Computed values

Sr5Nb14O28 (P-6) by r2SCAN meta-GGA => unit cell volume 669.3 Å³, number of formula units Z 1
GeSb2SeTe3 (Imm2) by DFT (PBE) => unit cell volume 450.6 Å³, number of formula units Z 2, volume per atom 32.19 Å³
rock-salt LiCl (Fm-3m) by DFT (PBE) => unit cell volume (Z = 4) 136.6 Å³
Zn3S2Te (I-4m2) by r2SCAN meta-GGA => conventional cell volume (Z = 2) 268.1 Å³
Ti5WMn4 (P4/mmm) by r2SCAN meta-GGA => volume of the unit cell 151.2 Å³, number of atoms in the cell 10, volume per atom 15.12 Å³
orthorhombic perovskite sodium trifluorozincate by r2SCAN meta-GGA => unit cell volume 231.2 Å³, number of formula units Z 4, volume per atom 11.56 Å³
Y2ZrGeSe6 (P-1) by r2SCAN+rVV10 => cell volume (Z = 4) 975.6 Å³, volume per atom 24.39 Å³
VNi7 (Fm-3m) by DFT-LDA (remark: doubtful) => volume of the unit cell (32 atoms) 327.2 Å³, volume per atom 10.22 Å³
Y2Mn2AlSb (Amm2) by r2SCAN meta-GGA (remark: doubtful) => cell volume V (12 atoms) 268.7 Å³
strontium triarsenide (C2/m) by r2SCAN+rVV10 => unit cell volume (Z = 4) 399.8 Å³, volume per atom 24.99 Å³
LiLu2NbO6 (R3) by MACE-MPA-0 (machine-learned potential) => unit cell volume (hexagonal axes) 390.8 Å³, number of atoms in the cell 30
RbCuS (P6_3/mmc) by DFT-LDA => unit-cell volume (Z = 2) 130.1 Å³, volume per atom 21.69 Å³
Co4RuSi5 (P4/m) by HSE06 hybrid DFT => conventional cell volume (10 atoms) 106.7 Å³, volume per atom 10.67 Å³
PbGe3Te4 (R3m) by r2SCAN meta-GGA => unit-cell volume (hexagonal axes, Z = 3) 746.6 Å³
pyrite-type PtBi2 (Pa-3) by LAK => unit cell volume (Z = 4) 335.4 Å³, volume per atom 27.95 Å³
Ga2AsSb (Pmm2) by CHGNet 0.3.0 (machine-learned potential) => cell volume V 319.7 Å³, number of atoms in the cell 12
LiSnAs (Pca21) by r2SCAN meta-GGA => unit cell volume 262.8 Å³, number of atoms in the cell 12
V3Co20B6 (Fm-3m) by DFT (PBE) => conventional cell volume (Z = 4) 1124 Å³
Ca2PbBr6 (P-31m) by DFT-LDA => unit-cell volume (Z = 1) 276.7 Å³
Ni3ZnB (Pm-3m) by r2SCAN meta-GGA => cell volume V (Z = 1) 53.65 Å³
AlBNP (Pmc2_1) by PET-OMat-S (machine-learned potential) => volume of the unit cell 93.58 Å³, number of formula units Z 2
LiFeWO4Cl (P2_1/m) by r2SCAN+U => unit-cell volume 248.8 Å³, number of formula units Z 2, volume per atom 15.55 Å³
molybdenum sulfoselenide (P-3m1) by PET-OMat-S+D3(BJ) (machine-learned potential) => volume of the conventional unit cell (Z = 4) 222.9 Å³
dicopper antimonide (P4/nmm) by optB88-vdW => conventional cell volume (Z = 2) 100.7 Å³